Calculated properties

We ran r²SCAN+rVV10 on Ba2YAg5Se6 [C2/m] and found that its EFG V_zz (Ba) is 2.67 ×10²¹ V/m², its quadrupole asymmetry parameter for barium is 0.40, its absolute value of the nuclear quadrupole coupling constant of barium is 15.2 MHz, its highest nuclear quadrupole resonance frequency of barium is 7.81 MHz, its EFG V_zz (Y) is 2.37 ×10²¹ V/m² and its quadrupole asymmetry parameter for yttrium is 0.38. When CsGeSbBr6 [P312] is calculated with r²SCAN+rVV10, the Ge–Br nearest-neighbor distance is 2.80 angstrom, the Sb–Br nearest-neighbor distance is 2.81 angstrom and the Cs–Br nearest-neighbor distance is 3.56 angstrom.